DFT results

According to LDA, NpCuPO (P4/nmm, no. 129) (remark: other calculations of this phase find no net moment) has a magnetic moment per formula unit of 3.04 μB.
At the r2SCAN+rVV10 level, KSnBr₂F (Imm2, no. 44) shows a net moment per formula unit of 0.00 μB.